PdPt4Au4 (space group I4/mmm) was studied in r²SCAN, where its mean Bader charge on palladium atoms equals 0.12 e, its mean Bader charge on platinum atoms equals -0.04 e and its mean Bader charge on gold atoms equals 0.01 e.
Within r²SCAN, CaAl12Si4O27 (space group P-3) is found to have a mean Bader charge on calcium atoms of 1.66 e, a mean Bader charge on aluminum atoms of 2.59 e, a mean Bader charge on silicon atoms of 3.32 e and a mean Bader charge on oxygen atoms of -1.71 e.
Within r2SCAN+rVV10, C15H19IN2O4S2 (space group P1) is found to have a mean Bader charge on carbon atoms of 0.19 e, a mean Bader charge on hydrogen atoms of 0.11 e, a mean Bader charge on oxygen atoms of -1.29 e, a mean Bader charge on nitrogen atoms of -1.38 e, a mean Bader charge on sulfur atoms of 1.89 e and a mean Bader charge on iodine atoms of -0.71 e.
C34H22F4 (space group #2) was studied in r2SCAN+rVV10, where its mean Bader charge on carbon atoms equals 0.04 e, its mean Bader charge on hydrogen atoms equals 0.06 e and its mean Bader charge on fluorine atoms equals -0.69 e.
Within r2SCAN+rVV10, Au5Ge2Te7 (space group #5) is found to have a mean Bader charge on gold atoms of -0.27 e, a mean Bader charge on germanium atoms of 0.39 e and a mean Bader charge on tellurium atoms of 0.08 e.
TaPCl10 (space group P-1) was studied in r2SCAN+rVV10, where its mean Bader charge on tantalum atoms equals 2.62 e, its mean Bader charge on phosphorus atoms equals 3.00 e and its mean Bader charge on chlorine atoms equals -0.56 e.
NiPt (space group #187) was studied in r²SCAN, where its mean Bader charge on nickel atoms equals 0.36 e and its mean Bader charge on platinum atoms equals -0.36 e.
ZnInBr3 (space group #1) was studied in r2SCAN+rVV10, where its mean Bader charge on zinc atoms equals 1.01 e, its mean Bader charge on indium atoms equals 0.76 e and its mean Bader charge on bromine atoms equals -0.59 e.
Within r²SCAN, Y2AgSn (space group #38) is found to have a mean Bader charge on yttrium atoms of 1.65 e, a mean Bader charge on silver atoms of -1.58 e and a mean Bader charge on tin atoms of -1.71 e.
Within r²SCAN, BaAu2ZnSn (space group #119) is found to have a mean Bader charge on barium atoms of 1.34 e, a mean Bader charge on gold atoms of -1.00 e, a mean Bader charge on zinc atoms of 0.31 e and a mean Bader charge on tin atoms of 0.33 e.
CeAg8Se6 (space group #148) was studied in r²SCAN, where its mean Bader charge on silver atoms equals 0.26 e, its mean Bader charge on cerium atoms equals 1.81 e and its mean Bader charge on selenium atoms equals -0.64 e.
Within r²SCAN, Ti4PN3 (space group #194) is found to have a mean Bader charge on titanium atoms of 1.72 e, a mean Bader charge on phosphorus atoms of -1.35 e and a mean Bader charge on nitrogen atoms of -1.84 e.
Y2RuIrAl (space group #44) was studied in r²SCAN, where its mean Bader charge on yttrium atoms equals 1.64 e, its mean Bader charge on ruthenium atoms equals -2.13 e, its mean Bader charge on iridium atoms equals -2.58 e and its mean Bader charge on aluminum atoms equals 1.44 e.
Within r²SCAN, Nb2Pd2Pt (space group #71) is found to have a mean Bader charge on niobium atoms of 1.22 e, a mean Bader charge on palladium atoms of -0.58 e and a mean Bader charge on platinum atoms of -1.27 e.
Within r²SCAN, Ca2YSnO (space group #123) is found to have a mean Bader charge on calcium atoms of 1.29 e, a mean Bader charge on yttrium atoms of 1.47 e, a mean Bader charge on tin atoms of -2.48 e and a mean Bader charge on oxygen atoms of -1.57 e.
Within r²SCAN, HfRh3Zn2 (space group #164) is found to have a mean Bader charge on hafnium atoms of 1.74 e, a mean Bader charge on rhodium atoms of -0.82 e and a mean Bader charge on zinc atoms of 0.35 e.